{"compound": "Ag1 F6 V1", "space_group": "C2/m", "method": "hybrid DFT (HSE06)", "computed band gap [eV]": 2.17}